First-principles data

crystal & symmetry & case & expt. & functional & remark & theoretical electronic band gap [eV] \\
\hline
monoclinic TlSbSe & Cm & - & - & TM & doubtful: the gap is so narrow that the bands may be crossed or inverted & 0.07 \\
HgZn2Se3 & Cc & - & - & DD-r2SCANH & - & 1.54 \\
BiSbS$_3$ & Pnma & statistically disordered mixed crystal & - & HSE06 & - & 1.98 \\
orthorhombic OsCuLa$_2$Si$_6$ & Amm2 & - & - & rMS-RPBEl & - & 0.00 \\
Mn5B6 & Cmmm & spins ferromagnetic & - & HSE06 & - & 0.00 \\
rhombohedral ordered Cd$_{0.625}$Zn$_{0.375}$Se$_{0.5}$Te$_{0.5}$ & R3m & - & - & HSEsol & - & 0.75 \\
Li5Ga11Sb6SiSe9S3 & P1 & - & - & G0W0 with spin-orbit coupling & - & 2.09 \\
monoclinic V$_3$MgI$_8$ & C2/m & - & - & r2SCAN+U+rVV10 & - & 2.84 \\
Cu2WSe4 & I-42m & - & - & GW (G₀W₀@r2SCAN) & - & 1.98 \\
rhombohedral LiNGeO & R$\bar{3}$ & - & - & HSE06 & - & 2.53 \\
tetragonal Rb$_2$SeCl$_4$IBr & I4mm & under +2.25% shear between [100] and [001] & - & HSE06 & - & 2.37 \\
tetragonal MoCrTi$_2$ & P4/mmm & - & - & rMS-RPBEl & - & 0.00 \\
tetragonal Pu$_2$BaK$_2$O$_7$ & I4/mmm & - & - & HSE06 & - & 2.40 \\
monoclinic PtNi$_6$B$_3$ & P2$_1$/m & - & - & r²SCAN & - & 0.00 \\
triclinic SnIn$_5$Sb$_3$Te & P1 & - & - & HSE06 & - & 0.31 \\
orthorhombic Sc$_{15}$CO$_6$N$_8$ & Immm & - & - & r²SCAN & - & 0.00 \\
NiAs-type CrS & P63/mmc & on the lattice of NbS & - & LDA & - & 0.00 \\
monoclinic C$_4$H$_4$N$_2$S$_2$ & P2$_1$/c & - & - & HSE06 & - & 3.28 \\
rhombohedral MnAg$_2$SO$_6$ & R3 & - & - & r²SCAN & - & 1.34 \\
rock-salt CaSe & Fm-3m & - & band gap 3.85 eV (NaCl type, single crystal, 2 K, indirect, X conduction band to Gamma valence band) & r2SCAN+rVV10 & - & 2.45 \\
monoclinic Hg$_3$S$_2$O$_7$ & C2/c & - & - & HSE06 & - & 3.00 \\
PbTiAs2O8 & P-3 & - & - & WC & - & 2.63 \\
tetragonal AuCsCl$_3$ perovskite & - & structure relaxed with r2SCAN+rVV10 & - & CAM-B3LYP & - & 3.26 \\
rhombohedral Ni$_3$MnCr$_2$P$_6$O$_{24}$ & R3 & - & - & HSE06 & - & 0.25 \\
rhombohedral ZrSe$_2$ & R$\bar{3}$m & - & ZrSe2 (P-3m1): optical gap 1.2 eV (nominal composition, actually Se-deficient, optical measurements) & HSEsol & - & 0.87 \\
monoclinic ordered Cu$_2$HfTe$_{2.5}$S$_{0.5}$ & Cm & - & - & HSE06 & - & 0.83 \\
Cs2LiSrCl5 & Cmc21 & - & - & HSE06 & - & 6.36 \\
MnBeZn2O4 & I-42m & -2.4% uniaxial strain along [110] & - & HSE06 & - & 2.18 \\
trigonal AlIn$_5$P$_4$Sb$_2$ & P3m1 & in the unit cell of In$_5$AlAs$_4$Sb$_2$ & - & r2SCAN+SOC & doubtful: so small a gap may close between the k-points & 0.05 \\
AmTe & Fm-3m & - & - & HSE06 & - & 0.00 \\
rhombohedral Na$_2$SiSeO$_6$ & R3 & - & - & r2SCAN+D3(BJ) & - & 3.71 \\
hexagonal GaMo$_4$GeC$_2$ & P$\bar{6}$m2 & - & - & rSCAN & - & 0.00 \\